Computed values

crystal  space group  system  functional  remark  result
CuIF6  #156  -  DFT-PBEsol  -  formation energy -1.41 eV per atom
AgNbTeO6  #163  -  r²SCAN+SOC  -  valence spin splitting 0.00 meV; valence spin splitting coefficient α 0.00 eV Å; conduction spin splitting 0.00 meV; conduction spin splitting coefficient α 0.00 eV Å
Au3SnBi3  R-3  (10-11) surface, 13.6 Å film  MS-B86bl  -  work function 3.90 eV
YCuSnSe3  P21/m  -  r²SCAN shifted to the HSE06 gap  -  calculated onset above band gap 0.51 eV; onset of direct absorption at 10 per μm 2.85 eV; direct absorption at 589 nm 0.00 per μm; efficiency of an ideal solar cell 0.5 μm thick by direct absorption 12.1 %
ZrTiGa6  P4/mmm  -  DFT (r2SCAN)  -  interband ε2 (3 eV) 16; interband ε2 (5 eV) 13
Cu2CoTeO6  C2/c  -  hybrid DFT (HSE06)  -  sizes of the largest moments within atomic spheres (Co) 2.56 μB; sizes of the largest moments within atomic spheres (Cu) 0.75 μB
L21 MgNi2Sn  -  -  DFT (r2SCAN)  -  bulk modulus 130 GPa
C24H32Lu2O22  #2  -  r²SCAN+rVV10  -  electron density of states mass 10 m_e; effective density of conduction states at 300 K 8.4e+20 per cm³; distance to the next conduction band 0.00 eV; hole mass 8.0 m_e; hole density of states mass 7.1 m_e; effective density of valence states at 300 K 4.7e+20 per cm³
DyAu2Al2  #129  -  DFT (r2SCAN)  metallic, and in good metals electrons carry most of the heat  bulk over shear modulus 2.93; longitudinal sound speed 3.99 km/s; transverse sound speed 1.93 km/s; mean sound speed 2.17 km/s; Debye temperature 241 K; minimum lattice thermal conductivity 0.61 W/(m K)
HoAlO3  #62  -  DFT (r2SCAN)  -  shear modulus 128 GPa; Young's modulus 321 GPa
Tl2PdSe2  #55  temperature: 300  DFT (r2SCAN)  without scattering by electrons  lattice thermal conductivity in its best direction at 300 K by the Boltzmann equation in r2SCAN 1.00 W/(m K); mean lattice thermal conductivity with one isotope of each element at 300 K by the Boltzmann equation in r2SCAN 0.56 W/(m K); lattice thermal conductivity along a at 300 K by the Boltzmann equation in r2SCAN 0.33 W/(m K); lattice thermal conductivity along b at 300 K by the Boltzmann equation in r2SCAN 0.31 W/(m K); lattice thermal conductivity along c at 300 K by the Boltzmann equation in r2SCAN 1.00 W/(m K)
CaMnGe3  #194  -  DFT (r2SCAN)  -  site moments (Mn) 2.92 μB; site moments (Ge) -0.07 μB
a-HfSiO4 with a crystalline AuRu metal gate, with 7 O/nm² at the interface  -  -  r²SCAN with HSE06 band edges  a learned potential made the glass; doubtful  hole barrier 2.541 eV
Mo5B3  #140  -  DFT (r2SCAN)  -  states at the Fermi level 0.48 per eV per atom
Sr6Pt(CN2)2N3  #18  -  DFT (r2SCAN)  -  field gradient Vzz (C) -3.81 ×10²¹ V/m²; field gradient's asymmetry (C) 0.04
RbNiTc2O8  C2/m  -  hybrid DFT (HSE06)  -  calculated band gap 0.00 eV